Computed values

At the PBEsol level, Hg2SiS4 (space group I-42m, tetragonal) shows a bulk modulus K of 35 GPa.
According to G0W0+BSE, cadmium selenate (CdSeO4) (space group Cmcm, orthorhombic) has a binding energy E_b of the lowest-energy direct exciton of 0.754 eV and an index of refraction n at a wavelength of 589 nm accounting for electron-hole attraction of 1.800.
According to PBEsol, ScCo3B2 (space group P6/mmm, hexagonal) ([11-20] axis strained uniaxially by +2%) has a lowest zone-centre optic mode frequency (negative when imaginary) of 157.6 cm⁻¹.
At the LDA level, KAlSeTe (space group P21) (remark: doubtful: it includes the strain energy of another functional's geometry) shows a ΔH_f of -0.98 eV/atom.
At the r²SCAN level, Ga4TiO8 (space group C2/m, monoclinic) (300 K) shows an ω at 50% κ_ph accumulation (100 nm grains) of 117 cm⁻¹ and an ω at 90% κ_ph accumulation (100 nm grains) of 262 cm⁻¹.
According to HSE06 with spin–orbit coupling, free holes in β-barium tetraborate has a Seebeck coefficient α for a doping density of 1e+18/cm³ at 300 K of 738 uV/K, a Seebeck coefficient α for a doping density of 1e+19/cm³ at 300 K of 539 uV/K, a Seebeck coefficient α for a doping density of 1e+20/cm³ at 300 K of 340 uV/K and a Seebeck coefficient α for a doping density of 1e+21/cm³ at 300 K of 139 uV/K.
According to r²SCAN+rVV10, P6/mmm SrAg5(11-21) on Pbcn BiVO4(010) (remark: this method failed a lab check: work of separation) has a work per unit area to separate the interface into two free surfaces of 0.986 J/m2.
At the r²SCAN+U level, vanadium(III) oxyfluoride (VOF) (space group P2/m, monoclinic) shows a 300 K effective density of valence-band states N_V of 2.9e+19 cm^-3 and a ΔE to next VB (same spin) of 0.27 eV.
According to r²SCAN+U, Li5Ni2Fe5O12 (space group P2/m, monoclinic) has a magnetization M of 1.04 μ_B/atom.
At the r²SCAN level, Sr3Pd2Ga4 (space group C2/m) shows an ε_2 at 0.5 eV excluding the intraband (Drude) term of 75, an ε_2 at 0.75 eV excluding the intraband (Drude) term of 35, an ε_2 at 1 eV excluding the intraband (Drude) term of 23, an ε_2 at 1.25 eV excluding the intraband (Drude) term of 23, an ε_2 at 1.5 eV excluding the intraband (Drude) term of 21 and an ε_2 at 2 eV excluding the intraband (Drude) term of 8.8.
According to r²SCAN+rVV10, GaAs (110) [F-43m] on top of PdSe2 (001) [Pbca] has a work per unit area to separate the interface into two free surfaces of 0.37 J/m2, a d_min (film–substrate) of 2.88 Å and an interface dipole of 0.21 eV.
According to r²SCAN with HSE06 band edges, a Si_Al center in huntite-type yttrium aluminum borate (in the growth limit that most favours this defect) has a defect formation energy ΔH_D,q (q = +1, E_F = E_V) of -3.05 eV, a defect formation energy ΔH_D,q (q = 0, E_F = E_V) of 3.21 eV and a defect formation energy ΔH_D,q (q = -1, E_F = E_V) of 10.05 eV.
At the PBEsol level, GaAl4As4Sb (space group Imm2, orthorhombic) (remark: without LO-TO splitting) shows a highest optical phonon frequency at Γ of 372 cm⁻¹.
According to r²SCAN with spin–orbit coupling, mobile electrons in lutetium hafnate (Lu2Hf2O7) (space group C2/m, monoclinic) has a max. power factor/τ (T = 300 K) of 2.9 ×10¹⁰ W/(m K² s), a max. power factor/τ (T = 600 K) of 7.9 ×10¹⁰ W/(m K² s) and a max. power factor/τ (T = 900 K) of 14 ×10¹⁰ W/(m K² s).
According to r²SCAN+rVV10 and r²SCAN, CdZnTeSe (space group I212121, orthorhombic) has a max. thickness-shear k² of 0.3 %, a largest effective transverse piezoelectric coefficient of a clamped film of 0.09 C/m² and a maximum harvesting FOM (e_31,f)²/(ε_0ε_r) of 0.09 GPa.
According to r²SCAN, TlNbF6 (space group R-3, rhombohedral) has an energy separation ΔE to the next valence band of 1.62 eV.
At the r²SCAN level, L12 Mn3Ir (space group Pm-3m, cubic) shows a density of states at the Fermi level with spin-orbit coupling of 0.38 per eV per atom and an E_coh (SOC) of 4.38 eV/atom.
At the r²SCAN level, MnCr2Se4 (space group C2/m, monoclinic) shows a cutoff MFP giving half of the total lattice thermal conductivity at 300 K by the BTE with the r2SCAN meta-GGA of 19.6 nm and a four-phonon contribution to the total scattering rate of heat-carrying phonons at 300 K (BTE, r2SCAN) of 7.4 %.
At the PBEsol level, MgZn5S2Se2Te2 (space group C2) shows a ΔH_f of -0.69 eV/atom.
According to r²SCAN, SrCa2(PO4)2 (space group R-3m, rhombohedral) has a r2SCAN band gap without spin-orbit coupling of 6.13 eV.
According to r²SCAN+rVV10, non-crystalline In2O3–SiO2–Ga2O3–ZnO (20.3 mol% In2O3, 37.8 mol% SiO2, 14.9 mol% Ga2O3, 27 mol% ZnO) (remark: a learned potential made the glass) has a density ρ of 4.910 g/cm^3, a Young's modulus of elasticity of 96.397 GPa, a ⟨CN_cation⟩ of 4.677, an average bond length d_avg of 1.941 Å and a formation energy E_f of -2.176 eV/atom.
At the r²SCAN+U level, ZnFeSnF6 (space group C2, monoclinic) shows a main component V_zz of the EFG tensor at Zn of 2.92 ×10²¹ V/m², an asymmetry parameter η of the Zn EFG tensor of 0.28, an absolute value of the nuclear quadrupole coupling constant of zinc of 8.62 MHz, a highest NQR transition frequency for Zn of 2.55 MHz, a main component V_zz of the EFG tensor at Fe of 15.9 ×10²¹ V/m² and an asymmetry parameter η of the Fe EFG tensor of 0.10.
According to PBEsol, Ti3Ru2Cu (space group P4/mmm, tetragonal) ([001] axis strained uniaxially by +0.8%) has a cell volume per atom of 14.1 Å³/atom.
At the r²SCAN level, Nb2VTe4 (space group C2/m, monoclinic) shows an absolute value of the nuclear quadrupole coupling constant of vanadium of 0.560 MHz and a highest NQR transition frequency for V of 0.120 MHz.